compound & symmetry & functional & result \\
\hline
ScIr$_3$B$_2$ & P6/mmm & r²SCAN & maximum sphere-projected spin moment 0.25 μ_B \\
YAgO$_2$ & R$\bar{3}$m & HSE & theoretical bandgap energy 3.8 eV \\